First-principles data

Formula & Theory & Remark & Result \\
\hline
PuBr3-type DyCl3(021)/cubic PbTe(100) & r2SCAN+rVV10 & - & interface separation energy 0.145 J/m2; closest atomic contact across the interface 3.54 angstrom; interfacial dipole energy -0.116 eV \\
Pna21 MgSiN2(100) on Pna21 ZnGeN2(100) & r2SCAN+rVV10 & - & interface separation energy 4.24 J/m2; closest atomic contact across the interface 1.76 angstrom; interfacial dipole energy -0.849 eV \\
hexagonal Nb2GaC(0001)/perovskite Ti3AlC(100) & r2SCAN+rVV10 & - & interface separation energy 4.21 J/m2; closest atomic contact across the interface 2.27 angstrom; V_CPD 0.303 eV \\
hexagonal Y5Ge3(0001)/α-Pa(110) & r2SCAN+rVV10 & - & interface separation energy 2.38 J/m2; closest atomic contact across the interface 3.02 angstrom; V_CPD 0.01 eV \\
tetragonal Mo5Ge3(110)/TiSi2(010) [Fddd], lattice match 2 & r2SCAN+rVV10 & - & interface separation energy 3.76 J/m2; closest atomic contact across the interface 2.35 angstrom; V_CPD 0.245 eV \\
hexagonal MoTe2(0001)/monoclinic MgV2O6(201) & r2SCAN+rVV10 & - & interface separation energy 0.31 J/m2; closest atomic contact across the interface 3.04 angstrom; interfacial dipole energy -1.25 eV \\
hexagonal Sc5Si3(10-10)/hexagonal NiAs(10-10) & r2SCAN+rVV10 & - & interface separation energy 2.76 J/m2; closest atomic contact across the interface 2.37 angstrom; V_CPD -1.85 eV \\
P63/mmc Co(10-11) on I4/mmm CaO2(001) & r2SCAN+rVV10 & this method failed a lab check: work of separation & interface separation energy 4.39 J/m2 \\
Pmmn Cu3Al(021) on P63/mmc WS2(0001) & r2SCAN+rVV10 & this method failed a lab check: work of separation & interface separation energy 0.51 J/m2 \\
I-42m Zr3GeO8(101) on Pm-3m KHgF3(110) & r2SCAN+rVV10 & - & interface separation energy 1.75 J/m2; closest atomic contact across the interface 2.04 angstrom \\
Fm-3m Cu(111) on R-3m CdCl2(0001) & r2SCAN+rVV10 & this method failed a lab check: work of separation & interface separation energy 0.326 J/m2 \\
cubic ZrN(100)/rhombohedral B(01-12) & r2SCAN+rVV10 & this method failed a lab check: work of separation & interface separation energy 2.72 J/m2 \\
Fm-3m SrF2(111) on Fm-3m Rb2PtCl6(111) & r2SCAN+rVV10 & - & interface separation energy 0.330 J/m2; closest atomic contact across the interface 2.65 angstrom; interfacial dipole energy 0.319 eV \\
orthorhombic Y3Ge4(001)/hexagonal Zn(0001) & r2SCAN+rVV10 & - & interface separation energy 1.50 J/m2; closest atomic contact across the interface 2.45 angstrom; V_CPD -1.33 eV \\
Pm-3m FeCo(110) on Fm-3m MgO(100), fit 2 & r2SCAN+rVV10 & this method failed a lab check: work of separation & interface separation energy 1.01 J/m2 \\
I-4 ZnGa2Se4(100) on P4/mbm RbAlF4(001) & r2SCAN+rVV10 & - & interface separation energy 0.103 J/m2; closest atomic contact across the interface 3.42 angstrom; interfacial dipole energy 0.207 eV \\